1. Au3Sn in Fm-3m: r2SCAN unit cell volume (Z = 4) 309.5 Å³, volume per atom 19.34 Å³